Calculated properties

Crystal & Space group & Case & Method & Result \\
\hline
tetragonal LaBi$_{2}$Sb & P4/mmm & Mössbauer hyperfine parameters of 121Sb & r2SCAN+rVV10 & isomer shift against InSb (Sb) -2.01 mm/s; quadrupole coupling (Sb) -15.64 mm/s; field gradient Vzz (Sb) 35.7 ×10²¹ V/m²; field gradient's asymmetry (Sb) 0.00 \\
orthorhombic Nb$_{4}$RhC$_{2}$ & Cmcm & - & r²SCAN & formation energy -0.6 eV/atom \\
rhombohedral KY$_{2}$NbO$_{6}$ & R3 & - & DD-RSH-CAM & theoretical smallest direct gap 7.029 eV \\
monoclinic Mn$_{3}$SiS$_{2}$F$_{6}$ & C2 & - & r2SCAN+U & elastic constant (C44) 38.8 GPa; elastic constant (C55) 25.2 GPa; elastic constant (C66) 27.2 GPa; elastic constant (C15) 6.4 GPa; elastic constant (C25) -3.7 GPa; elastic constant (C35) 7.2 GPa \\
claudetite II (As2O3) & P21/c & holes & HSE06+SOC & highest power factor over relaxation time (300 K) 5.2 ×10¹⁰ W/(m K² s); highest power factor over relaxation time (600 K) 13 ×10¹⁰ W/(m K² s); highest power factor over relaxation time (900 K) 20 ×10¹⁰ W/(m K² s) \\
tetragonal CuInSiS$_{4}$ & I$\bar{4}$ & - & an optimally tuned hybrid (PBE-based, with a spin-orbit correction) & theoretical excess of the least direct gap over the band gap, by the optimally tuned hybrid 0.07 eV \\
C14H13N3OS & P-1 & - & r2SCAN+rVV10 & elastic constant (C45) -3.9 GPa; elastic constant (C46) 0.2 GPa; elastic constant (C56) 2.0 GPa \\
monoclinic Rb$_{2}$Zn$_{3}$F$_{8}$ & C2/m & - & r²SCAN & electron effective mass 0.54 m_e \\